DFT-r2SCAN run on ZnS (P42/mnm) finished: cell volume V = 164.6 Å³, number of formula units Z = 4, volume per atom = 20.57 Å³
DFT-r2SCAN run on orthorhombic Y5Ge4 (Cmce) finished: volume of the conventional unit cell (36 atoms) = 877.0 Å³, volume per atom = 24.36 Å³
DFT-r2SCAN run on monoclinic MnIn2Ti2S6 (C2/m) finished: unit cell volume = 474.5 Å³, number of formula units Z = 2
BEEF-vdW run on tetragonal VRe2 (I4/mmm) finished: cell volume (6 atoms) = 85.98 Å³, volume per atom = 14.33 Å³